Calculations on Sr2IrPdGa4 (Amm2) with DFT (r2SCAN) yield a DOS at the Fermi level (SOC included) of 0.47 per eV per atom.
Calculations on 2H delafossite copper(I) aluminate (-4.5% strain along the [1-100] axis, no transverse cell relaxation) with DD-RSH-CAM yield a calculated direct gap E_g,dir of 4.906 eV.
Calculations on Sr3Mn2O6 (I4/mmm) with r²SCAN+U shifted to the HSE06 gap yield a n_o(589 nm) of 2.16 and a n (E ∥ c, λ = 589 nm) of 2.05.
With r²SCAN with HSE06 band edges, we obtain for v_F in barium aluminum borate difluoride (P-62c) (remark: further charges may be stable) a number of singly occupied orbitals in the +1 charge state of 0.00, a number of singly occupied orbitals in the 0 charge state of 1 and a number of singly occupied orbitals in the -1 charge state of 0.00.
With SevenNet-0 (machine-learned potential), we obtain for yttrium orthoniobate (P21/c) a min. optical phonon freq. at Γ (imag. as negative) of -153.0 cm-1.
Calculations on Hf2Ta2C2AsP (P63mc) with DFT (r2SCAN) yield a net magnetization of 0.00 μ_B/atom.
With DFT (r2SCAN), we obtain for NbV5Sb2 (P-4m2) an imaginary part of the interband dielectric function at 0.5 eV of 82, an imaginary part of the interband dielectric function at 0.75 eV of 51, an imaginary part of the interband dielectric function at 1 eV of 40, an imaginary part of the interband dielectric function at 1.25 eV of 46, an imaginary part of the interband dielectric function at 1.5 eV of 38 and an imaginary part of the interband dielectric function at 2 eV of 31.
With r²SCAN+rVV10 shifted to the HSE06 gap, we obtain for LiMnPa2Se6 (R3) a n_o(589 nm) of 3.04 and a n (E ∥ c, λ = 589 nm) of 2.60.